Simulation summary

With HSE06, we obtain for Ge on Ga's site next to Hf on Ga's site in beta-Ga2O3 (space group C2/m) an Eb for (Ge(Ga)-Hf(Ga))⁺² formed from Ge(Ga)⁺¹ + Hf(Ga)⁺¹ (> 0 is attractive) of -0.32 eV.

Calculations on monoclinic Ce2LaO4Br (space group P2/m) with r²SCAN+U yield an electron m* (∥ b) of 0.40 mₑ, a conduction-band effective mass at 2° from the a axis of 0.41 mₑ and a me* (2° from c*) of 1.9 mₑ.

Calculations on KRu(SO4)2 (space group C2/m) with r²SCAN shifted to the HSE06 gap yield a long-wavelength limit of the optical refractive index n∞ of 1.75, a high-frequency dielectric constant of 3.05, an index of refraction at 589 nm of 1.79, a long-wavelength refractive-index anisotropy of 0.120, a birefringence at 589 nm of 0.171 and a direct-transition absorption onset at α = 1 × 10⁴ cm⁻¹ of 2.82 eV.

With SCAN, we obtain for güggenite (Cu2MgO3) (sheared by +3% between the [100] and [001] axes) a density of states N(E) averaged over approximately EF ± 0.4 eV of 0.348 states/eV per atom.

With HSE06, we obtain for the vacancy-vacancy pair (V(Ti)–V(O)) in anatase TiO2 (remark: the host may rearrange around v_Ti(0)) an Eb for EF at midgap (> 0 is attractive) of 1.37 eV.

With r2SCAN, we obtain for orthorhombic Rh5Sn intermetallic (space group Cmmm) a bare plasma frequency ωpl of 4.42 eV, an RMS Fermi velocity of 3.09 ×10⁵ m/s, a ρλ of 8.52 ×10⁻¹⁶ Ω m², an ωp,min of 3.37 eV, a highest plasma frequency ωp in any direction of 4.94 eV and a product of resistivity and electron mean free path along the most favourable axis of 6.98 ×10⁻¹⁶ Ω m².

Calculations on the (001) surface of In2Te5(II) (space group C2/c) (ending in Te over Te and In, from the bulk band edges) with r²SCAN+rVV10 yield a surface IP of 5.10 eV.

With optB86b-vdW, we obtain for tetragonal Be12Ti a V/N of 8.5 A^3/atom.

With r²SCAN+U, we obtain for orthorhombic Mn2OCl2 (space group Fddd) a computed minimum vertical gap between the valence and conduction bands of 3.19 eV.

With HSE06, we obtain for 3R-ZrCl2 (space group R3m) a computed band-gap energy of 1.39 eV.

Calculations on Ca4Ru2O9 (space group P21/c) with r2SCAN yield an incompressibility of 144 GPa.

With r2SCAN, we obtain for monoclinic Y3CoGa intermetallic (space group C2/m) a bare plasma frequency ωpl of 1.88 eV, an RMS Fermi velocity of 2.42 ×10⁵ m/s, a ρλ of 35.4 ×10⁻¹⁶ Ω m², an ωp,min of 1.33 eV, a highest plasma frequency ωp in any direction of 2.49 eV and a product of resistivity and electron mean free path along the most favourable axis of 19.9 ×10⁻¹⁶ Ω m².